DFT results

CdS (P63mc) by DFT-r2SCAN → explicit (electron-phonon) part of the temperature derivative of the energy gap at 300 K -0.43 meV/K, fixed-lattice el-ph contribution to ΔE_g(ZPR) -88 meV, constant-volume vibrational band-gap renormalisation at 300 K -185 meV
wollastonite-type calcium metagermanate by DFT-r2SCAN → bandgap temperature coefficient dE_g/dT at 300 K -1.19 meV/K, zero-point motion correction to the bandgap -663 meV, total bandgap shift (zero-point + thermal) at 300 K -868 meV, change in band gap from 0 to 300 K -205 meV, ⟨ε_∞⟩ 3.00
calcium indium oxide (CaIn2O4) (Fd-3m, cubic) by DFT-r2SCAN → explicit (electron-phonon) part of the temperature derivative of the energy gap at 300 K -0.55 meV/K, fixed-lattice el-ph contribution to ΔE_g(ZPR) -357 meV, constant-volume vibrational band-gap renormalisation at 300 K -441 meV
Cd3ZnTe4 (P-43m, cubic) by DFT-r2SCAN → bandgap temperature coefficient dE_g/dT at 300 K -0.35 meV/K, zero-point motion correction to the bandgap -46 meV, total bandgap shift (zero-point + thermal) at 300 K -127 meV, change in band gap from 0 to 300 K -81 meV, ⟨ε_∞⟩ 7.60
iron trialuminide (FeAl3) (P4_2/mnm, tetragonal) by DFT-r2SCAN → lattice dilation term of the bandgap temperature coefficient at 300 K 0.05 meV/K, lattice expansion contribution to the zero-point renormalization of the band gap 11 meV, thermal expansion contribution to the band gap renormalization at 300 K (including zero-point expansion) 19 meV
CsErCdTe3 (Cmcm, orthorhombic) by DFT-r2SCAN (remark: 4f levels left out) → explicit (electron-phonon) part of the temperature derivative of the energy gap at 300 K -0.35 meV/K, fixed-lattice el-ph contribution to ΔE_g(ZPR) -72 meV, constant-volume vibrational band-gap renormalisation at 300 K -154 meV
paracostibite (cobalt sulfoantimonide) by DFT-r2SCAN → lattice dilation term of the bandgap temperature coefficient at 300 K 0.02 meV/K, lattice expansion contribution to the zero-point renormalization of the band gap 4 meV, thermal expansion contribution to the band gap renormalization at 300 K (including zero-point expansion) 8 meV
rhombohedral barium titanium oxide (R3m, rhombohedral) by DFT-r2SCAN → bandgap temperature coefficient dE_g/dT at 300 K -0.34 meV/K, zero-point motion correction to the bandgap -442 meV, total bandgap shift (zero-point + thermal) at 300 K -489 meV, change in band gap from 0 to 300 K -47 meV, ⟨ε_∞⟩ 5.30 [experiment: BaTiO3 (P4mm): electronic permittivity 5.76 (square of refractive index)]